Computed values

| formula | symmetry | functional | cell volume per atom [Å³ per atom] |
|---|---|---|---|
| TiPtO4 | I41md | r2SCAN meta-GGA | 10.7 |